First-principles data

HSE06 + spin-orbit coupling run on BiIrP (space group P2₁/c), CB electrons finished: thermoelectric power (TEP) at 900 K with doping of 1e+18 per cubic centimetre = 10 uV/K, thermoelectric power (TEP) at 900 K with doping of 1e+19 per cubic centimetre = -156 uV/K, thermoelectric power (TEP) at 900 K with doping of 1e+20 per cubic centimetre = -228 uV/K, thermoelectric power (TEP) at 900 K with doping of 1e+21 per cubic centimetre = -104 uV/K
HSE06 + spin-orbit coupling run on K₂CdN₁₂ (space group C2/m), hole carriers finished: thermoelectric power (TEP) at 900 K with doping of 1e+18 per cubic centimetre = 805 uV/K, thermoelectric power (TEP) at 900 K with doping of 1e+19 per cubic centimetre = 607 uV/K, thermoelectric power (TEP) at 900 K with doping of 1e+20 per cubic centimetre = 409 uV/K, thermoelectric power (TEP) at 900 K with doping of 1e+21 per cubic centimetre = 212 uV/K
r²SCAN + spin-orbit coupling run on Ta4Ir5Sb5 (space group I-4), electrons (remark: The undoped crystal's own electrons and holes change the coefficient by 10 μV/K or more up to 10¹⁸ per cm³ at 900 K, and the second set's often at heavier doping and lower temperature too. Those values hang on the gap, and on giving electrons and holes the same relaxation time. HSE06 gives these bands a gap of 1.53 eV) finished: thermoelectric power (TEP) at 900 K with doping of 1e+18 per cubic centimetre = -587 uV/K, thermoelectric power (TEP) at 900 K with doping of 1e+19 per cubic centimetre = -458 uV/K, thermoelectric power (TEP) at 900 K with doping of 1e+20 per cubic centimetre = -264 uV/K, thermoelectric power (TEP) at 900 K with doping of 1e+21 per cubic centimetre = -88 uV/K
HSE06 + spin-orbit coupling run on In₅As₃Se₃ (space group Pmm2), CB electrons finished: thermoelectric power (TEP) at 900 K with doping of 1e+18 per cubic centimetre = -338 uV/K, thermoelectric power (TEP) at 900 K with doping of 1e+19 per cubic centimetre = -164 uV/K
HSE06 + spin-orbit coupling run on CdBiSe₂I (space group C2/m), hole carriers finished: thermoelectric power (TEP) at 900 K with doping of 1e+18 per cubic centimetre = 786 uV/K, thermoelectric power (TEP) at 900 K with doping of 1e+19 per cubic centimetre = 588 uV/K, thermoelectric power (TEP) at 900 K with doping of 1e+20 per cubic centimetre = 392 uV/K, thermoelectric power (TEP) at 900 K with doping of 1e+21 per cubic centimetre = 204 uV/K
r²SCAN + spin-orbit coupling run on Sc₂Te₃ (space group P2₁/m), hole carriers (remark: The undoped crystal's own electrons and holes change the coefficient by 10 μV/K or more up to 10¹⁸ per cm³ at 300 K, up to 10¹⁹ at 600 K and up to 10²⁰ at 900 K, and the second set's often at heavier doping and lower temperature too. Those values hang on the gap, and on giving electrons and holes the same relaxation time. r2SCAN usually makes a gap too narrow. HSE06 gives these bands a gap of 0.56 eV) finished: thermoelectric power (TEP) at 900 K with doping of 1e+18 per cubic centimetre = 52 uV/K, thermoelectric power (TEP) at 900 K with doping of 1e+19 per cubic centimetre = 82 uV/K, thermoelectric power (TEP) at 900 K with doping of 1e+20 per cubic centimetre = 158 uV/K, thermoelectric power (TEP) at 900 K with doping of 1e+21 per cubic centimetre = 51 uV/K
HSE06 + spin-orbit coupling run on LaAs₂P (space group Pm), CB electrons finished: thermoelectric power (TEP) at 900 K with doping of 1e+18 per cubic centimetre = -18 uV/K, thermoelectric power (TEP) at 900 K with doping of 1e+19 per cubic centimetre = -35 uV/K, thermoelectric power (TEP) at 900 K with doping of 1e+20 per cubic centimetre = -98 uV/K
HSE06 + spin-orbit coupling run on BrCl (space group Cmcm), hole carriers finished: thermoelectric power (TEP) at 900 K with doping of 1e+18 per cubic centimetre = 820 uV/K, thermoelectric power (TEP) at 900 K with doping of 1e+19 per cubic centimetre = 622 uV/K, thermoelectric power (TEP) at 900 K with doping of 1e+20 per cubic centimetre = 425 uV/K, thermoelectric power (TEP) at 900 K with doping of 1e+21 per cubic centimetre = 231 uV/K
HSE06 + spin-orbit coupling run on AlGaZnSe₄ (space group I4̄), CB electrons finished: thermoelectric power (TEP) at 900 K with doping of 1e+18 per cubic centimetre = -453 uV/K, thermoelectric power (TEP) at 900 K with doping of 1e+19 per cubic centimetre = -265 uV/K, thermoelectric power (TEP) at 900 K with doping of 1e+20 per cubic centimetre = -137 uV/K
HSE06 + spin-orbit coupling run on Ca₂Ge (space group Pnma), hole carriers finished: thermoelectric power (TEP) at 900 K with doping of 1e+18 per cubic centimetre = 226 uV/K, thermoelectric power (TEP) at 900 K with doping of 1e+19 per cubic centimetre = 383 uV/K, thermoelectric power (TEP) at 900 K with doping of 1e+20 per cubic centimetre = 204 uV/K, thermoelectric power (TEP) at 900 K with doping of 1e+21 per cubic centimetre = 72 uV/K